DFT results

When the (112) surface of CeCuAsH (space group P4/nmm) is calculated with r²SCAN, the surface energy is 0.97 J/m2. When Mg₂Rh(010) (space group Cmcm) (13.6-Å-thick slab) is calculated with HSE (remark: doubtful: it includes the strain energy of another functional's geometry), the surface energy is 1.24 J/m2. We ran r²SCAN on zinc-blende boron arsenide(331) (remark: may be polar) and found that its surface energy is 1.90 J/m2. When Ti₂Mn₃Si(101̄0) (space group P6₃/mmc) (4.1-Å-thick slab) is calculated with r²SCAN (remark: doubtful), the surface energy is 2.15 J/m2. We ran GGA-PBEsol on Ti₃Ge₂(111) (space group P4/mbm) and found that its surface energy is 2.06 J/m2. When Co₃PdNi(112̄0) (space group R3m) (5.1-Å-thick slab) is calculated with PET-OMat-S (machine-learned potential), the surface energy is 2.01 J/m2. When the (0001) surface of CuSiSe (space group P-3m1) is calculated with r²SCAN+rVV10, the surface energy is 0.29 J/m2. When Ag₄Zn(110) (space group C2/m) (10.2-Å-thick slab) is calculated with BLYP (remark: doubtful: it includes the strain energy of another functional's geometry), the surface energy is 0.45 J/m2. We ran r²SCAN on Ga₃GeCN₃(010) (space group Pm) and found that its surface energy is 2.15 J/m2. We ran r²SCAN on alpha-Na₂MgPb(0001) and found that its surface energy is 0.24 J/m2. We ran r²SCAN+rVV10 on the (221) surface of Ti2MoIr (space group Fm-3m) and found that its surface energy is 3.24 J/m2. When Hg₉Al₂Ge₄F₂₄(0001) (space group P3̄) is calculated with r²SCAN+D4, the surface energy is 0.28 J/m2. When Ag₂GeSeS₂(100) (space group Cmc2₁) is calculated with r²SCAN+rVV10, the surface energy is 0.31 J/m2. When the (0001) surface of In2VTe4 (space group P-3m1) is calculated with r²SCAN+rVV10, the surface energy is 0.13 J/m2. We ran r²SCAN on LiSc₅Hf₂(AsO₄)₈(110) (space group I4̄2m) (remark: may be polar) and found that its surface energy is 0.89 J/m2. When Zr₄SnPN₂(112̄0) (space group P6̄m2) (6.7-Å-thick slab) is calculated with r²SCAN, the surface energy is 1.74 J/m2. We ran optB88-vdW on Ti₃Cu₂Al₄(001) (space group C2/m) (6.8-Å-thick slab) (remark: doubtful: it includes the strain energy of another functional's geometry) and found that its surface energy is 1.72 J/m2. When the (110) surface of Ti5Pt4Pd (space group P4/mmm) (5.9 Å film) is calculated with r²SCAN, the surface energy is 2.12 J/m2. We ran r²SCAN+rVV10 on the (201) surface of Pb7BeTi12O32 (space group Cm) and found that its surface energy is 0.84 J/m2. When the (211) surface of Sr2Sb2O7 (space group Fd-3m) is calculated with r²SCAN, the surface energy is 1.46 J/m2. We ran r²SCAN on the (010) surface of HfTi3N (space group Pmn21) (ending in Hf over Ti) and found that its surface energy is 2.04 J/m2. We ran r²SCAN on Al₂VO₅(100) (space group Cmcm) and found that its surface energy is 1.24 J/m2. When rutile magnesium fluoride(210) is calculated with r²SCAN+rVV10, the surface energy is 1.06 J/m2. We ran r²SCAN+rVV10 on AcIn₃(202̄1) (space group P6₃/mmc) and found that its surface energy is 0.91 J/m2.